Computed values

We ran r2SCAN on YScSe3 [Pnma] (temperature: 300) and found that its r2SCAN BTE lattice thermal conductivity along c at 300 K is 1.63 W m⁻¹ K⁻¹. We ran r2SCAN on AgBS₂ [R3c, #161] and found that its hull distance is 0.0 meV/atom, its cohesion energy is 4.11 eV/atom and its theoretical density is 3.58 g/cm^3. We ran r2SCAN on CoRhS₄ [P2₁/c, #14] (remark: metallic, and in good metals electrons carry most of the heat) and found that its bulk-to-shear modulus ratio is 1.60, its compressional wave velocity is 6.56 km/s, its transverse sound velocity is 3.82 km/s, its average speed of sound is 4.24 km/s, its characteristic Debye temperature Θ is 512 K and its minimum lattice thermal conductivity κ_min is 1.3 W m⁻¹ K⁻¹. When Th2H2TeSe2 [R-3m] is calculated with HSE06, the computed band gap energy E_g of the free-standing monolayer is 3.19 eV. We ran r2SCAN on baddeleyite-type scandium oxyfluoride and found that its modulus of the oxygen nuclear quadrupole coupling e²Qq/h is 0.470 MHz, its position of the highest-frequency peak in the oxygen NQR spectrum is 0.137 MHz, its V_zz at the F nucleus is -3.69 ×10²¹ V/m² and its quadrupole asymmetry parameter for fluorine is 1. When Ca₂Mg₁₂Ga₇ [P3̄, #147] is calculated with r2SCAN, the formation enthalpy is -0.2 eV/atom. We ran r²SCAN+U on Cd₂FeGeO₄ [P1, #1] (at 300 K) and found that its ω at 50% κ_ph accumulation is 39 cm^-1 and its ω at 90% κ_ph accumulation is 166 cm^-1. When Cl at the O position in M-LiTa₃O₈ (site 8f at 0.15 0.05 0.06) is calculated with r²SCAN with HSE06 band edges, the zero-phonon line (ZPL) for hole capture at q = 0 is 4.50 eV, the relaxation energy for hole capture in charge state 0 is 0.73 eV, the average phonon energy ⟨ħω⟩ for hole trapping at a defect of charge 0 is 80 meV, the lower limit of the Huang-Rhys parameter for hole capture at q = 0 is 9.1, the ΔE_b (classical, nonradiative hole capture, q = 0) is 4.86 eV and the vertical emission energy for radiative hole capture by the 0 state is 3.77 eV. We ran HSE06 on an oxygen–zirconium divacancy in monoclinic zirconium oxide [P2₁/c, #14] and found that its metastable (2−/−) charge transition level above the VBM is 1.35 eV and its metastable (2−/−) charge transition level below the CBM is 3.86 eV. When HgGeTeO₆ [P312, #149] is calculated with r2SCAN, the V_zz at the Ge nucleus is 1.91 ×10²¹ V/m², the quadrupole asymmetry parameter for germanium is 0.00, the modulus of the germanium nuclear quadrupole coupling e²Qq/h is 9.06 MHz, the position of the highest-frequency peak in the germanium NQR spectrum is 1.51 MHz, the V_zz at the Te nucleus is 4.58 ×10²¹ V/m² and the quadrupole asymmetry parameter for tellurium is 0.00. When Dy at the Au position in Au₃NbTe₄ [P4̄3m, #215] is calculated with r²SCAN+rVV10 with HSE06 band edges, the zero-phonon line (ZPL) for hole capture at q = 0 is 0.80 eV, the relaxation energy for hole capture in charge state 0 is 0.13 eV, the average phonon energy ⟨ħω⟩ for hole trapping at a defect of charge 0 is 11 meV, the lower limit of the Huang-Rhys parameter for hole capture at q = 0 is 11.5, the ΔE_b (classical, nonradiative hole capture, q = 0) is 0.85 eV and the vertical emission energy for radiative hole capture by the 0 state is 0.67 eV. When n-type conduction in silver copper sulfide (AgCuS) [Cmcm, #63] is calculated with r²SCAN with spin–orbit coupling (remark: The undoped crystal's own electrons and holes change the coefficient by 10 μV/K or more up to 10¹⁹ per cm³ at 600 K and up to 10¹⁹ at 900 K, and the second set's often at heavier doping and lower temperature too. Those values hang on the gap, and on giving electrons and holes the same relaxation time. r2SCAN usually makes a gap too narrow. HSE06 gives these bands a gap of 1.03 eV), the thermopower S with 1e+19 carriers/cm³ at 900 K is -228 μV/K, the thermopower S with 1e+20 carriers/cm³ at 900 K is -310 μV/K and the thermopower S with 1e+21 carriers/cm³ at 900 K is -133 μV/K. We ran r²SCAN+rVV10 on CuIn₃Se₅ [P1, #1] and found that its cell volume per atom is 27 Å³ per atom. When CsNpSn₂Br₈ [P1̄, #2] is calculated with r²SCAN+rVV10, the magnetization is 0.11 T. When HgInAlTe2Se2 [P1] is calculated with r²SCAN+rVV10 shifted to the HSE06 gap, the computed offset of the absorption onset above the band gap is 0.14 eV, the direct absorption edge (α = 10 μm⁻¹) is 2.58 eV, the direct-transition absorption coefficient α(589 nm) is 3.0 per μm and the maximum theoretical PV efficiency for a 0.5-micrometer-thick absorber (direct absorption only) is 24.9 %. We ran r²SCAN+rVV10 on C₈H₇N₃ [P2₁/c, #14] and found that its electron effective mass m_e* at 2° from a is 3.0 m_0, its electron mass parallel to the b-axis is 4.7 m_0 and its electron effective mass m_e* at 2° from the (001) normal is 20 m_0.